Simulation summary

Formula  Space group  Functional  Volume of the conventional unit cell [Å³]  Number of formula units Z
Ti4Mn3Ru  Pmmm  MS-PBEl  108.9  1